{"compound": "YCo6Sn6", "space_group": "P6/mmm", "method": "r²SCAN", "energy above hull (E_hull) [meV per atom]": 113, "cohesive energy (E_coh) [eV per atom]": 4.04, "D(E_F) [per eV per atom]": 0.60, "band value of the electronic specific heat coefficient [mJ/(mol K²)]": 18.6, "density [g/cm^3]": 8.80, "formation energy with SOC [eV per atom]": -0.034}
{"compound": "Fe2Co3Ni3", "space_group": "P-1, No. 2", "method": "PBEsol+DMFT", "Sommerfeld coefficient [mJ/(mol K²)]": 114.56}
{"compound": "V5Se2", "space_group": "I4/mmm, No. 139", "system": "at the lattice parameters of Nb5Se2", "method": "PBEsol+DMFT", "Sommerfeld coefficient [mJ/(mol K²)]": 26.089}
{"compound": "(001) Co4GaSe8 surface", "space_group": "F-43m, No. 216", "system": "10.0 Å thick layer", "method": "PBEsol+DMFT", "Sommerfeld coefficient [mJ/(mol K²)]": 20.09}
{"compound": "BeIn2S4", "space_group": "I-42m, No. 121", "method": "r²SCAN", "vibrational entropy at 50 K [J/(mol K)]": 23.1, "vibrational entropy at 100 K [J/(mol K)]": 65.1, "vibrational entropy at 200 K [J/(mol K)]": 138.6, "vibrational entropy at 298 K [J/(mol K)]": 195.3, "vibrational entropy at 600 K [J/(mol K)]": 307.3, "vibrational entropy at 1000 K [J/(mol K)]": 394.8}
{"compound": "ScTa2Ru5B2", "space_group": "Cmmm", "method": "r²SCAN", "energy above hull (E_hull) [meV per atom]": 0.0, "cohesive energy (E_coh) [eV per atom]": 7.02, "D(E_F) [per eV per atom]": 0.35, "band value of the electronic specific heat coefficient [mJ/(mol K²)]": 8.2, "density [g/cm^3]": 11.55, "formation energy with SOC [eV per atom]": -0.643}
{"compound": "Sr3Mg2In3", "space_group": "Cmcm", "method": "r²SCAN", "energy above hull (E_hull) [meV per atom]": 31, "cohesive energy (E_coh) [eV per atom]": 2.43, "D(E_F) [per eV per atom]": 0.69, "band value of the electronic specific heat coefficient [mJ/(mol K²)]": 12.96, "density [g/cm^3]": 4.23}
{"compound": "Ca2Bi4Sb", "space_group": "I4/mmm, No. 139", "method": "r2SCAN+rVV10", "energy above hull (E_hull) [meV per atom]": 129, "cohesive energy (E_coh) [eV per atom]": 2.95, "D(E_F) [per eV per atom]": 0.48, "band value of the electronic specific heat coefficient [mJ/(mol K²)]": 7.91, "density [g/cm^3]": 7.75, "formation energy with SOC [eV per atom]": -0.454}